With DFT (r2SCAN), we obtain for Mg2CoRuP2 (space group Ibam) an energy above the convex hull of 81 meV/atom, an E$_{coh}$ per atom of 4.11 eV per atom, a N(E$_{F}$) of 0.48 per eV per atom, an unenhanced Sommerfeld coefficient γ of 6.78 mJ/(mol K²) and a crystal density of 5.08 g/cm3. With DFT (r2SCAN), we obtain for Pb$_{3}$O$_{4}$ (space group Pbam, no. 55) a phonon entropy S$_{ph}$(50 K) of 34.3 J/(mol K), a phonon entropy S$_{ph}$(100 K) of 79.1 J/(mol K), a phonon entropy S$_{ph}$(200 K) of 154.0 J/(mol K), a phonon entropy S$_{ph}$(298 K) of 210.7 J/(mol K), a phonon entropy S$_{ph}$(600 K) of 323.4 J/(mol K) and a phonon entropy S$_{ph}$(1000 K) of 410.2 J/(mol K). In experiments on Pb3O4 (minium, P42/mbc), the standard entropy is 211.3 J/(mol K) (298 K). With DFT (r2SCAN), we obtain for TiMnPtAl (space group F-43m) a phonon entropy S$_{ph}$(50 K) of 5.2 J/(mol K), a phonon entropy S$_{ph}$(100 K) of 23.6 J/(mol K), a phonon entropy S$_{ph}$(200 K) of 66.4 J/(mol K), a phonon entropy S$_{ph}$(298 K) of 99.6 J/(mol K), a phonon entropy S$_{ph}$(600 K) of 165.2 J/(mol K) and a phonon entropy S$_{ph}$(1000 K) of 215.2 J/(mol K). With PBEsol+DMFT, we obtain for WNi$_{2}$Si$_{3}$ (space group Pmc2$_{1}$, no. 26) a Sommerfeld coefficient γ of 3.336 mJ/(mol K²). Calculations on Ca$_{2}$Co$_{2}$N$_{3}$ (space group C2/m, no. 12) (10 GPa) with PBEsol+DMFT yield a Sommerfeld coefficient γ of 17.955 mJ/(mol K²). With DFT (r2SCAN), we obtain for TiTa$_{3}$B$_{4}$ (space group Pmm2, no. 25) an energy above the convex hull of 0.0 meV/atom, an E$_{coh}$ per atom of 7.57 eV per atom, a N(E$_{F}$) of 0.22 per eV per atom, an unenhanced Sommerfeld coefficient γ of 4.16 mJ/(mol K²), a crystal density of 11.92 g/cm3 and a formation energy with SOC of -0.909 eV per atom. With DFT (r2SCAN), we obtain for EuGa2Si2O8 (space group P-3) a C$_{V}$,m at 50 K of 47 J/(mol K), a C$_{V}$,m at 100 K of 103 J/(mol K), a C$_{V}$,m at 200 K of 177 J/(mol K), a C$_{V}$,m at 298 K of 224 J/(mol K), a C$_{V}$,m at 600 K of 286 J/(mol K) and a C$_{V}$,m at 1000 K of 309 J/(mol K). With DFT (r2SCAN), we obtain for Sr2Au4InSi3 (space group P-4m2) an energy above the convex hull of 36 meV/atom, an E$_{coh}$ per atom of 3.89 eV per atom, a N(E$_{F}$) of 0.37 per eV per atom, an unenhanced Sommerfeld coefficient γ of 8.7 mJ/(mol K²), a crystal density of 9.16 g/cm3 and a formation energy with SOC of -0.547 eV per atom.